[r2SCAN] Ba5CaSi2O2 (space group Imm2): unit cell volume = 581.7 Å³, number of atoms in the cell = 20, volume per atom = 29.08 Å³